crystal	symmetry	case	method	result
Fr2RbHg2F7	#139	-	r2SCAN meta-GGA	field gradient Vzz (Fr) -5.36 ×10²¹ V/m²; field gradient's asymmetry (Fr) 0.00; field gradient Vzz (Rb) 0.70 ×10²¹ V/m²; field gradient's asymmetry (Rb) 0.00; quadrupole coupling size (Rb) 2.26 MHz; highest NQR line (Rb) 1.13 MHz
LaTe2 (lanthanum ditelluride)	#28	p-type transport	HSE06 with spin–orbit coupling	Seebeck coefficient at 600 K (doping 1e+18 per cm³) 107 μV/K; Seebeck coefficient at 600 K (doping 1e+19 per cm³) 112 μV/K; Seebeck coefficient at 600 K (doping 1e+20 per cm³) 125 μV/K; Seebeck coefficient at 600 K (doping 1e+21 per cm³) 25 μV/K
CdBr3	#5	-	DFT (PBEsol)	formation energy -0.76 eV per atom
HfZn2Al	#123	-	r2SCAN meta-GGA	states at Fermi level with spin-orbit coupling 0.27 per eV per atom; cohesive energy with spin-orbit coupling 3.50 eV/atom